Formula  Space group  Method  Remark  Result
Mn2Cr3GaS8  R-3m, #166  DFT-r2SCAN  not the ground state  unit cell volume (hexagonal axes) 785.4 Å³; number of formula units Z 3; volume per atom 18.70 Å³
L12 CrPt3  Pm-3m, #221  DFT-r2SCAN  -  volume of the unit cell 59.13 Å³; number of formula units Z 1
Ni2CuAl  I4/mmm  PET-OMat-S (machine-learned potential)  -  volume of the unit cell 92.30 Å³; number of formula units Z 2
CoSi2Al6  P-62m, #189  BEEF-vdW  -  unit cell volume (9 atoms) 137.6 Å³; volume per atom 15.29 Å³